Computed values

La4Cu2O (lanthanum copper oxide) (I4/mmm)
functional: DFT (r2SCAN)
cell volume: 357.8 Å³
number of formula units Z: 2
volume per atom: 25.56 Å³

niobium(IV) oxychloride (P21/c)
functional: r2SCAN+rVV10
volume of the conventional unit cell: 321.8 Å³
number of atoms in the cell: 16

Ba2YO3 (barium yttrium oxide) (P4/nmm)
functional: r2SCAN+rVV10
cell volume (Z = 2): 271.6 Å³

PtCu5Al intermetallic (R3m)
functional: DFT (r2SCAN)
unit-cell volume (hexagonal axes, 21 atoms): 266.1 Å³

WO3 (Pbcm)
functional: DFT (r2SCAN)
conventional cell volume (16 atoms): 223.3 Å³

Hf2CuSn (P4/mmm)
functional: LAK
unit cell volume: 79.62 Å³
number of atoms in the cell: 4

calcite CaCO3 (R-3c)
functional: DFT (r2SCAN)
unit cell volume (hexagonal axes): 366.9 Å³
number of atoms in the cell: 30
volume per atom: 12.23 Å³

Heusler Co2FeSi
functional: r2SCAN+rVV10
cell volume V (Z = 4): 174.1 Å³

LaRh6AlGe3 (P-6m2)
functional: DFT (r2SCAN)
unit cell volume: 172.4 Å³
number of atoms in the cell: 11

Mg2PdO4 (magnesium palladium oxide) (Cmmm)
functional: DFT-LDA
unit cell volume: 146.4 Å³
number of atoms in the cell: 14
volume per atom: 10.46 Å³

TlPH4I4 (I41/a)
functional: HSE06+D3
conventional cell volume: 1118 Å³
number of formula units Z: 4
volume per atom: 27.94 Å³

HfMoS2TeSe (Imm2)
functional: DFT (PBEsol)
cell volume (24 atoms): 529.7 Å³

Ca8PbCu7F32 (calcium lead copper fluoride) (Cmmm)
functional: r2SCAN+U
volume of the conventional unit cell: 1240 Å³
number of formula units Z: 2

ZnFe2TcO6 (zinc iron technetium oxide) (R3)
functional: r2SCAN+U
cell volume (hexagonal axes): 314.7 Å³
number of formula units Z: 3

A15 Mo3Ge
functional: TM
volume of the conventional unit cell (Z = 2): 119.9 Å³

ScInS2 (scandium indium sulfide) (R-3m)
functional: PET-OMAD-S (machine-learned potential)
unit cell volume (hexagonal axes, Z = 3): 258.9 Å³

BaTl2S4 (barium thallium sulfide) (Cccm)
functional: PET-OMat-S (machine-learned potential)
conventional cell volume: 848.8 Å³
number of atoms in the cell: 28

Al4P2AsSb (I-4)
functional: DFT (PBEsol)
unit cell volume: 368.3 Å³
number of formula units Z: 2

ZnHfF6 (R-3)
functional: DFT (PBE)
unit cell volume (hexagonal axes): 397.9 Å³
number of atoms in the cell: 24

FeCo3Ga2 (Cmmm)
functional: PET-OMat-S (machine-learned potential)
volume of the conventional unit cell: 142.0 Å³
number of atoms in the cell: 12
volume per atom: 11.84 Å³

CsBeBr2Cl (Cmc21)
functional: DFT (PBEsol)
conventional cell volume: 639.0 Å³
number of formula units Z: 4
volume per atom: 31.95 Å³

DyUO4 (Fd-3m)
functional: DFT (r2SCAN)
volume of the unit cell: 1222 Å³
number of formula units Z: 16
volume per atom: 12.73 Å³

PbSn2HgTe4 (lead tin mercury telluride) (P2/m)
functional: PET-OMat-S (machine-learned potential)
unit cell volume: 260.4 Å³
number of atoms in the cell: 8

Mn4NiAl5 intermetallic (P4/mmm)
functional: DFT (PBEsol)
unit cell volume: 125.0 Å³
number of formula units Z: 1